Calculated properties

SevenNet-l3i5 (machine-learned potential) predicts that W4NbMo3 [Cm] has a bulk modulus K of 273 GPa.

r2SCAN predicts that Ru₂ErGe₂ [I4/mmm, tetragonal] has a bulk modulus K of 152 GPa.

r2SCAN gives Hf₂SiB [I4₁md, tetragonal] a bulk modulus K of 183 GPa.

r2SCAN predicts that TaAuS₂ [P6̄m2, hexagonal] has a bulk modulus K of 122 GPa.

r2SCAN gives TlSc₂C [P6₃/mmc, hexagonal] a bulk modulus K of 90 GPa.

r2SCAN gives CaB₄S₇ [Pmn2₁, orthorhombic] a bulk modulus K of 59 GPa.

r2SCAN+rVV10 predicts that KH₇C₃O₃ [C2/m, monoclinic] has a bulk modulus K of 26 GPa.

r2SCAN+U+rVV10 gives Mo₂MnF₁₂ [P1̄, triclinic] a bulk modulus K of 21 GPa.